{"formula": "orthorhombic LiSiB₆", "sg": "Cmce", "xc": "DFT-r2SCAN", "elastic constant C44 [GPa]": 120, "elastic constant C55 [GPa]": 174, "elastic constant C66 [GPa]": 118}
{"formula": "orthorhombic RuSe₂", "sg": "Pnnm", "xc": "DFT-r2SCAN", "elastic constant C11 [GPa]": 226, "elastic constant C12 [GPa]": 63.4, "elastic constant C13 [GPa]": 112, "elastic constant C22 [GPa]": 325, "elastic constant C23 [GPa]": 61.4, "elastic constant C33 [GPa]": 249}
{"formula": "tetragonal YMg₂Ga₂", "sg": "I4/mmm", "xc": "DFT-r2SCAN", "elastic constant C11 [GPa]": 110, "elastic constant C12 [GPa]": 41.9, "elastic constant C13 [GPa]": 32.9, "elastic constant C33 [GPa]": 136, "elastic constant C44 [GPa]": 50.1, "elastic constant C66 [GPa]": 49.7}
{"formula": "Na2ZnSiO4", "sg": "Pc", "xc": "DFT-r2SCAN", "elastic constant C44 [GPa]": 48.8, "elastic constant C55 [GPa]": 49.4, "elastic constant C66 [GPa]": 23.8, "elastic constant C15 [GPa]": 1.2, "elastic constant C25 [GPa]": 2.4, "elastic constant C35 [GPa]": -2.4}
{"formula": "orthorhombic ScTiCo₂Sb₂", "sg": "Pmn2₁", "xc": "DFT-r2SCAN", "elastic constant C11 [GPa]": 208, "elastic constant C12 [GPa]": 104, "elastic constant C13 [GPa]": 75.0, "elastic constant C22 [GPa]": 209, "elastic constant C23 [GPa]": 75.9, "elastic constant C33 [GPa]": 237}
{"formula": "Hf2CuGa3", "sg": "Cm", "xc": "DFT-r2SCAN", "elastic constant C46 [GPa]": -5.4}
{"formula": "triclinic AgBiP₂S₆", "sg": "P-1", "xc": "r²SCAN+rVV10", "elastic constant C11 [GPa]": 78.3, "elastic constant C12 [GPa]": 14.8, "elastic constant C13 [GPa]": 20.0, "elastic constant C22 [GPa]": 48.3, "elastic constant C23 [GPa]": 18.1, "elastic constant C33 [GPa]": 51.6}
{"formula": "rhombohedral La₈As₃TeSe₄", "sg": "R-3m", "xc": "r²SCAN+rVV10", "elastic constant C11 [GPa]": 122, "elastic constant C12 [GPa]": 37.7, "elastic constant C13 [GPa]": 55.1, "elastic constant C33 [GPa]": 101, "elastic constant C44 [GPa]": 59.7, "elastic constant C14 [GPa]": -25.1}
{"formula": "ZnZrNb2O8", "sg": "P2", "xc": "DFT-r2SCAN", "elastic constant C44 [GPa]": 55.8, "elastic constant C55 [GPa]": 85.8, "elastic constant C66 [GPa]": 29.4, "elastic constant C15 [GPa]": -1.4, "elastic constant C25 [GPa]": -17.1, "elastic constant C35 [GPa]": 8.8}
{"formula": "Zr2NiPdCu2Al2", "sg": "P-4m2", "xc": "DFT-r2SCAN", "elastic constant C11 [GPa]": 217, "elastic constant C12 [GPa]": 110, "elastic constant C13 [GPa]": 131, "elastic constant C33 [GPa]": 192, "elastic constant C44 [GPa]": 49.7, "elastic constant C66 [GPa]": 34.0}
{"formula": "SbO(AsO4)", "sg": "P212121", "xc": "DFT-r2SCAN", "elastic constant C11 [GPa]": 157, "elastic constant C12 [GPa]": 40.9, "elastic constant C13 [GPa]": 50.7, "elastic constant C22 [GPa]": 76.4, "elastic constant C23 [GPa]": 53.3, "elastic constant C33 [GPa]": 105}
{"formula": "rhombohedral La₂Rh₃Pt", "sg": "R-3m", "xc": "DFT-r2SCAN", "elastic constant C11 [GPa]": 222, "elastic constant C12 [GPa]": 113, "elastic constant C13 [GPa]": 109, "elastic constant C33 [GPa]": 239, "elastic constant C44 [GPa]": 44.2, "elastic constant C14 [GPa]": 15.7}
{"formula": "orthorhombic TaW₂MoB₄", "sg": "Pmm2", "xc": "DFT-r2SCAN", "elastic constant C44 [GPa]": 239, "elastic constant C55 [GPa]": 213, "elastic constant C66 [GPa]": 268}
{"formula": "tetragonal YTaGe", "sg": "P4/nmm", "xc": "DFT-r2SCAN", "elastic constant C11 [GPa]": 172, "elastic constant C12 [GPa]": 127, "elastic constant C13 [GPa]": 57.5, "elastic constant C33 [GPa]": 189, "elastic constant C44 [GPa]": 70.7, "elastic constant C66 [GPa]": 120}
{"formula": "monoclinic LiAlAs₂O₇", "sg": "C2", "xc": "DFT-r2SCAN", "elastic constant C44 [GPa]": 45.4, "elastic constant C55 [GPa]": 75.8, "elastic constant C66 [GPa]": 47.0, "elastic constant C15 [GPa]": -9.0, "elastic constant C25 [GPa]": 2.6, "elastic constant C35 [GPa]": 8.6}
{"formula": "tetragonal Ni₅SnS", "sg": "P4/mmm", "xc": "DFT-r2SCAN", "elastic constant C11 [GPa]": 256, "elastic constant C12 [GPa]": 157, "elastic constant C13 [GPa]": 134, "elastic constant C33 [GPa]": 264, "elastic constant C44 [GPa]": 59.3}
{"formula": "monoclinic BaMg₃Zn₂", "sg": "C2/m", "xc": "DFT-r2SCAN", "elastic constant C46 [GPa]": -2.0}
{"formula": "monoclinic SrSb₂F₁₀", "sg": "Cc", "xc": "r²SCAN+rVV10", "elastic constant C44 [GPa]": 18.4, "elastic constant C55 [GPa]": 10.9, "elastic constant C66 [GPa]": 2.1, "elastic constant C15 [GPa]": -6.2, "elastic constant C25 [GPa]": -4.0, "elastic constant C35 [GPa]": 1.1}
{"formula": "orthorhombic DyIrGe", "sg": "Pnma", "xc": "DFT-r2SCAN", "elastic constant C44 [GPa]": 91.6, "elastic constant C55 [GPa]": 72.4, "elastic constant C66 [GPa]": 74.7}
{"formula": "CaAg2SnSe4", "sg": "I222", "xc": "r²SCAN+rVV10", "elastic constant C11 [GPa]": 86.6, "elastic constant C12 [GPa]": 22.8, "elastic constant C13 [GPa]": 33.3, "elastic constant C22 [GPa]": 58.5, "elastic constant C23 [GPa]": 23.5, "elastic constant C33 [GPa]": 32.2}
{"formula": "orthorhombic Cu₂HgSnSe₄", "sg": "Pmn2₁", "xc": "r²SCAN+rVV10", "elastic constant C11 [GPa]": 92.0, "elastic constant C12 [GPa]": 52.4, "elastic constant C13 [GPa]": 41.4, "elastic constant C22 [GPa]": 90.9, "elastic constant C23 [GPa]": 39.8, "elastic constant C33 [GPa]": 114}
{"formula": "monoclinic Ir₃Ge₄", "sg": "C2/m", "xc": "DFT-r2SCAN", "elastic constant C44 [GPa]": 66.7, "elastic constant C55 [GPa]": 69.3, "elastic constant C66 [GPa]": 70.6, "elastic constant C15 [GPa]": -18.1, "elastic constant C25 [GPa]": -5.2, "elastic constant C35 [GPa]": 26.8}
{"formula": "rhombohedral Sc₄Ru₂PdSn", "sg": "R-3m", "xc": "DFT-r2SCAN", "elastic constant C11 [GPa]": 188, "elastic constant C12 [GPa]": 105, "elastic constant C13 [GPa]": 90.2, "elastic constant C33 [GPa]": 197, "elastic constant C44 [GPa]": 40.2, "elastic constant C14 [GPa]": -14.5}
{"formula": "trigonal La₃Ga₂AlO₉", "sg": "P-3m1", "xc": "DFT-r2SCAN", "elastic constant C11 [GPa]": 376, "elastic constant C12 [GPa]": 123, "elastic constant C13 [GPa]": 113, "elastic constant C33 [GPa]": 384, "elastic constant C44 [GPa]": 116, "elastic constant C14 [GPa]": 12.4}
{"formula": "Nb2Zn3Ga3", "sg": "Pmmm", "xc": "DFT-r2SCAN", "elastic constant C11 [GPa]": 249, "elastic constant C12 [GPa]": 88.8, "elastic constant C13 [GPa]": 89.3, "elastic constant C22 [GPa]": 239, "elastic constant C23 [GPa]": 83.6, "elastic constant C33 [GPa]": 230}
{"formula": "tetragonal MgCd₂ZnSe₄", "sg": "I-4", "xc": "r²SCAN+rVV10", "elastic constant C16 [GPa]": -0.1}
{"formula": "rhombohedral Ni₂FeTi₃(PO₄)₆", "sg": "R3", "xc": "r²SCAN+U", "elastic constant C15 [GPa]": -0.7}
{"formula": "monoclinic Ni₃Rh₂Pt₄", "sg": "C2/m", "xc": "DFT-r2SCAN", "elastic constant C46 [GPa]": -3.6}
{"formula": "HfGe", "sg": "Pnma", "xc": "DFT-r2SCAN", "elastic constant C11 [GPa]": 218, "elastic constant C12 [GPa]": 114, "elastic constant C13 [GPa]": 75.6, "elastic constant C22 [GPa]": 202, "elastic constant C23 [GPa]": 80.1, "elastic constant C33 [GPa]": 278}
{"formula": "hexagonal WMoSe₄", "sg": "P-6m2", "xc": "r²SCAN+rVV10 and r²SCAN", "elastic constant C11 [GPa]": 193, "elastic constant C12 [GPa]": 46.0, "elastic constant C13 [GPa]": 13.7, "elastic constant C33 [GPa]": 43.6, "elastic constant C44 [GPa]": 14.2}
{"formula": "orthorhombic Cu₃O₂(PO₄)", "sg": "Cmc2₁", "xc": "DFT-r2SCAN", "elastic constant C11 [GPa]": 188, "elastic constant C12 [GPa]": 23.8, "elastic constant C13 [GPa]": 63.2, "elastic constant C22 [GPa]": 56.0, "elastic constant C23 [GPa]": 10.1, "elastic constant C33 [GPa]": 166}
{"formula": "rhombohedral Pd₆Au₂BP", "sg": "R-3", "xc": "DFT-r2SCAN", "elastic constant C11 [GPa]": 215, "elastic constant C12 [GPa]": 151, "elastic constant C13 [GPa]": 144, "elastic constant C33 [GPa]": 189, "elastic constant C44 [GPa]": 65.1, "elastic constant C14 [GPa]": 7.0}